Q: What does DFT-PBEsol give for Cs$_2$HOCl (space group P2$_1$/m, #11) (remark: doubtful)?
A: The hole effective mass m$_h$* harmonically averaged over directions is 3.327 m_0.

Task: estimate the G0W0+BSE result for CsRbHCl (space group R3m, #160) (under biaxial strain of +1.6% in the (0001) plane).
Answer: E$_B$ of the lowest-lying direct exciton 1.272 eV, E$_X$ (lowest bright state) 4.483 eV and BSE refractive index at 589 nm 1.707

Task: estimate the G0W0+BSE result for AlSiO$_3$ (space group P$\bar{3}$1m, #162).
Answer: E$_B$ of the lowest-lying direct exciton 1.176 eV, E$_X$ (lowest bright state) 7.167 eV and BSE refractive index at 589 nm 1.731

Task: estimate the DFT-r2SCAN result for Pt3Cd (space group Pm-3m).
Answer: real part ε$_1$ of the complex permittivity for 633 nm light -11 and imaginary part of the dielectric function at 633 nm 21

Task: estimate the r2SCAN+rVV10 shifted to the HSE06 gap result for C$_{11}$H$_{16}$Cl$_2$N$_2$OPdS (space group P$\bar{1}$, #2).
Answer: real part of the refractive index at 589 nm with the electric field 9° off the b axis 1.75, n(589 nm) at 50° from the a axis 1.94 and n (λ = 589 nm, E at 25° to c) 1.96

Q: What does r2SCAN + SOC give for holes in the valence band of Ba$_3$Sc$_4$O$_9$ (space group R$\bar{3}$, #148)?
A: The S at carrier concentration 1e+18 cm⁻³ and T = 900 K is 821 μV/K, the S at carrier concentration 1e+19 cm⁻³ and T = 900 K is 623 μV/K, the S at carrier concentration 1e+20 cm⁻³ and T = 900 K is 426 μV/K and the S at carrier concentration 1e+21 cm⁻³ and T = 900 K is 239 μV/K.

Q: What does DFT-r2SCAN give for Pa$_2$AlC$_2$ (space group P4/nmm, #129)?
A: The calculated band-gap energy is 0.00 eV.

Task: estimate the r2SCAN+rVV10 result for C13H10N2O4 (space group P21).
Answer: electron effective mass along b 1.8 m_0 and electron effective mass along a 5.0 m_0